Calculated properties

Formula & Symmetry & Functional & Result \\
\hline
Sc4MgGa5 & P4/mmm & r2SCAN meta-GGA & resistivity times mean free path along worst axis 28.5 ×10⁻¹⁶ Ω m² \\
Pd$_2$Nb$_4$Ta$_5$ & C2/m, no. 12 & r2SCAN meta-GGA & resistivity times mean free path along worst axis 17.8 ×10⁻¹⁶ Ω m² \\
Ba3Ag3Al8 & Immm & r2SCAN meta-GGA & resistivity times mean free path along worst axis 34.1 ×10⁻¹⁶ Ω m² \\
Zn$_3$Y$_3$Ge & Imm2, no. 44 & r2SCAN meta-GGA & resistivity times mean free path along worst axis 141 ×10⁻¹⁶ Ω m² \\
ZnRu$_3$Y$_4$ & P4/mmm, no. 123 & r2SCAN meta-GGA & resistivity times mean free path along worst axis 17.1 ×10⁻¹⁶ Ω m² \\
AlZn$_2$Pd$_4$Y & R$\bar{3}$m, no. 166 & r2SCAN meta-GGA & resistivity times mean free path along worst axis 15.5 ×10⁻¹⁶ Ω m² \\
Hf2Ru5B2Sb & P4/mbm & r2SCAN meta-GGA & resistivity times mean free path along worst axis 62.5 ×10⁻¹⁶ Ω m² \\
AlCu$_2$CoSc$_4$ & R$\bar{3}$m, no. 166 & r2SCAN meta-GGA & resistivity times mean free path along worst axis 16.7 ×10⁻¹⁶ Ω m²; spin polarisation of current 25 % \\
Zn$_6$PdRh & P4/mmm, no. 123 & r2SCAN meta-GGA & resistivity times mean free path along worst axis 9.22 ×10⁻¹⁶ Ω m² \\
RhTi & Cmmm, no. 65 & r2SCAN meta-GGA & resistivity times mean free path along worst axis 9.41 ×10⁻¹⁶ Ω m² \\
Ba2Pd4InSn3 & P-4m2 & r2SCAN meta-GGA & resistivity times mean free path along worst axis 25.5 ×10⁻¹⁶ Ω m² \\
CaCoRuB2 & I-4m2 & r2SCAN meta-GGA & resistivity times mean free path along worst axis 28.8 ×10⁻¹⁶ Ω m² \\